DFT results

crystal	space group	theory	magnetic moment per atom [Bohr magnetons per atom]
Ni3Fe2GeO8	No. 160	r2SCAN+U	0.43
SrCo2O3	No. 36	r2SCAN+U	0.00
RaAgAu	No. 109	DFT-r2SCAN	0.00
caesium telluride (Cs2Te)	No. 136	r2SCAN+rVV10	0.00
CuB3As2S2	Pmn21	DFT-r2SCAN	0.00
CaAgBi	P63mc	DFT-r2SCAN	0.00
BaGa2SnSe6	No. 15	r2SCAN+rVV10	0.00
K2Ag3BH4	No. 143	r2SCAN+rVV10	0.00
rubidium tetrachloroaurate (RbAuCl4)	No. 15	r2SCAN+rVV10	0.00
La2C2I	No. 152	DFT-PBEsol	0.00
TiNbSn	P63/mmc	DFT-r2SCAN	0.00
CaPtAu2Si	No. 129	DFT-r2SCAN	0.00